First-principles data

r²SCAN+rVV10 gives zirconium dodecaboride (100) on an aluminum(100) substrate, fit 2 a work of interfacial separation of 3.02 J/m2, a shortest nearest-neighbor distance across the interface of 2.14 angstrom and a contact potential difference V_CPD of 0.337 eV.
r²SCAN+rVV10 predicts that lead sulfide (100) on a silicon disulfide (010) substrate has a work of interfacial separation of 0.23 J/m2, a shortest nearest-neighbor distance across the interface of 3.41 angstrom and an interfacial dipole shift of 0.05 eV.